zinc aluminate spinel in #227 by r2SCAN -> heat capacity per unit mass at 300 K 0.651 J/(g K)
amorphous As24Ge11.5Sb13Se51.5 by r²SCAN+D3 (remark: a learned potential made the glass) -> calculated gap without tail states 1.61 eV
Sr6CaHf(BO3)6 in #148, Be substitutional on B (BeB) by r²SCAN with HSE06 band edges -> zero-phonon energy for electron capture at a centre of charge 0 5.03 eV, dFC (electron capture, initial charge state 0) 1.48 eV, average phonon energy ⟨ħω⟩ for electron trapping at a defect of charge 0 66 meV, lower bound on the Huang–Rhys factor S for electron capture in charge state 0 22.5, classical ΔEb for nonradiative electron capture at charge 0 2.12 eV, luminescence peak if a centre of charge 0 captures an electron radiatively 3.55 eV
CsCuS4 in #19, Cl substitutional on S (ClS), 4a site at (0.18, 0.9, 0.1) by HSE06 -> (+1/0) thermodynamic transition level above the valence band edge 0.56 eV, (+1/0) thermodynamic transition level below the conduction band edge 2.29 eV, (0/−1) thermodynamic transition level above the valence band edge 1.34 eV, (0/−1) thermodynamic transition level below the conduction band edge 1.51 eV
Sc6As2PS3 in C2/m by r2SCAN -> volume 18.9 Å^3/atom
RhTaO4 in #109, (101) slab, terminated by a half layer of Rh over O, from the bulk band edges by HSE06 -> conduction band minimum below the vacuum level 3.91 eV
yttrium fluoride (YF3) in #165, Zr substitutional on Y (ZrY) by HSE06 -> (+1/0) thermodynamic transition level above the valence band edge 7.12 eV, (+1/0) thermodynamic transition level below the conduction band edge 2.90 eV, (0/−1) thermodynamic transition level above the valence band edge 8.52 eV, (0/−1) thermodynamic transition level below the conduction band edge 1.50 eV, (−1/−2) thermodynamic transition level above the valence band edge 8.91 eV, (−1/−2) thermodynamic transition level below the conduction band edge 1.11 eV
ordered K0.375Na0.625Cl in #166 by r²SCAN+rVV10 -> E_form -2.18 eV atom⁻¹
Cs3Pb2I2Cl5 in #139 by r²SCAN shifted to the HSE06 gap + SOC -> calculated absorption threshold measured from the band-gap energy 0.00 eV, absorption threshold for vertical transitions at α = 10 μm⁻¹ 3.23 eV, linear absorption coefficient (direct transitions, 589 nm) 2.7 per μm, η_max of an ideal 0.5 μm thick solar cell (direct transitions only) 22.1 %
Ca2HfO4 in #55, 600 K by r2SCAN -> median speed of heat-carrying phonons along the lowest-κ direction 2.3 km s⁻¹, κ-weighted median phonon lifetime for transport along the least conductive direction 6.2 ps
MgCd5Se2Te4 in #156 by PBEsol -> lowest zone-center optical phonon frequency (negative if imaginary) 17.92 cm⁻¹, lattice thermal conductivity (κxx + κyy + κzz)/3 at 300 K 3.333 W/m-K, κ_lat ⊥ c at 300 K 3.585 W/m-K, average lattice thermal conductivity of the isotopically pure crystal at 300 K 3.378 W/m-K
La2Ni3Rh in #166 by r2SCAN -> absorption cross section per unit volume of a small sphere in water from 400 to 700 nm 11 μm²/μm³, absorption cross section per unit volume of a small sphere in water from 700 to 1350 nm 3.8 μm²/μm³
Al3Ti4N7 in P3m1, spin-orbit: if heavy by linear response in r²SCAN -> electron-phonon coupling parameter λel-ph 1.30
Ag3FeV2O8 in #15 by r²SCAN+U -> vibrational free energy F_vib at T = 50 K 59 meV atom⁻¹, vibrational free energy F_vib at T = 100 K 56 meV atom⁻¹, vibrational free energy F_vib at T = 200 K 41 meV atom⁻¹, vibrational free energy F_vib at T = 298 K 18 meV atom⁻¹, vibrational free energy F_vib at T = 600 K -89 meV atom⁻¹, vibrational free energy F_vib at T = 1000 K -287 meV atom⁻¹
silver tantalate (AgTaO3) in #167, N substitutional on O (NO), in equilibrium with the competing phases the host would decompose into by r²SCAN with HSE06 band edges (remark: further charges may be stable) -> E_form at the VBM (q = -1) 6.66 eV
Ag5ScF8 in #82 by r2SCAN -> E_above_hull 16 meV atom⁻¹, cohesive energy of the solid 3.85 eV atom⁻¹, ρ 6.77 g/cm³
PdAu4Sn in #12 by r2SCAN -> lattice parameter along the a axis 9.629 Å, lattice parameter b 4.184 Å, c-axis length 5.662 Å, ρ 15.71 g/cm³, average nearest-neighbour interatomic distance 2.801 Å, cell angle beta (conventional cell) 110.1 °
copper(II) hexafluorozirconate (CuZrF6) in #12, (001) slab, film thickness 8.3 Å by PBEsol -> highest spin magnetic moment among all atomic sites 0.760 μ_B
Sr2ZnBiAs in #11, 300 K by r²SCAN+rVV10 -> Λ_median of heat-carrying phonons 21 nm, median speed of heat-carrying phonons 1.6 km s⁻¹, κ-weighted median phonon relaxation time 13 ps
ordered LiBaSb0.5As0.5 in #187, C substitutional on Sb (CSb), growth conditions most conducive to defect formation by r²SCAN+rVV10 with HSE06 band edges -> energy of defect formation with the Fermi level at the gap centre 2.75 eV
TiFeGe in #139 by r2SCAN -> optical dielectric constant (real part, 633 nm) 2.2, imaginary part of the dielectric constant at a wavelength of 633 nm 20
C12H36Br2P4Tc in I-42m, at 3 GPa by rVV10 -> ΔV/V -12.73 %
Y7InSe5 in #63 by r²SCAN+rVV10 -> closest Y–Se contact distance 2.80 Å, closest Y–In contact distance 3.10 Å
amorphous Al0.2857Mg0.1429O0.5714, Rh substitutional on Mg (RhMg), arithmetic mean over sites by HSE06 (remark: this method missed its lab check; a learned potential made the glass; often inside a band) -> vertical charge transition level above the VBM, charge +1 to +2 -0.53 eV, vertical transition level (+1 → +2), depth below the conduction band minimum 5.71 eV, vertical charge transition level above the VBM, charge 0 to -1 5.43 eV, vertical transition level (0 → -1), depth below the conduction band minimum -0.26 eV